Calculated properties

* Ni1 S4 Ti2 [Fd$\bar{3}$m, #227]: DFT-r2SCAN −Re(ε)/Im(ε) at a wavelength of 633 nm 0.41, fraction of incident sunlight absorbed by an opaque specimen 51 %, T$_{vis}$ of a 10 nm film 47 %, mean ε2 over 800–2500 nm (interband only, no Drude term) 32
* C1 Cr2 [Pnnm, #58]: DFT-r2SCAN −Re(ε)/Im(ε) at a wavelength of 633 nm 0.11, fraction of incident sunlight absorbed by an opaque specimen 43 %, T$_{vis}$ of a 10 nm film 22 %, hyperbolic bandwidth 0.00 eV, mean ε2 over 800–2500 nm (interband only, no Drude term) 37